Calculated properties

Q: What does PBEsol give for FeNb<sub>2</sub>RuSb<sub>2</sub> [P-4m2]?
A: The conventional cell volume is 108.6 Å³, the number of formula units Z is 1 and the volume per atom is 18.10 Å³.

Task: estimate the r2SCAN result for B<sub>3</sub>TiV [Cmcm].
Answer: conventional cell volume 173.8 Å³ and number of formula units Z 4

Task: estimate the MACE-MPA-0+D3(BJ) (machine-learned potential) result for BiLiS<sub>6</sub>Zr<sub>2</sub> [Pmm2].
Answer: conventional cell volume (10 atoms) 255.1 Å³ and volume per atom 25.51 Å³

Task: estimate the PBE result for As<sub>6</sub>Cs<sub>9</sub>In<sub>2</sub>K<sub>3</sub> [Pm].
Answer: conventional cell volume (20 atoms) 835.6 Å³

Task: estimate the PBEsol result for HfNi<sub>4</sub>Si<sub>4</sub>Zr [Cmmm].
Answer: conventional cell volume 266.4 Å³, number of formula units Z 2 and volume per atom 13.32 Å³

Task: estimate the r2SCAN+U result for Cl<sub>6</sub>KNpSc [C2/c].
Answer: conventional cell volume (36 atoms) 1126 Å³

Q: What does SevenNet-l3i5 (machine-learned potential) give for AlLu<sub>2</sub>N<sub>4</sub>Y [R3m]?
A: The conventional cell volume (hexagonal axes) is 300.8 Å³ and the number of atoms in the cell is 24.

Task: estimate the PBEsol result for AgAu<sub>2</sub>Ga<sub>2</sub>Sc [P-3m1].
Answer: conventional cell volume (Z = 1) 103.0 Å³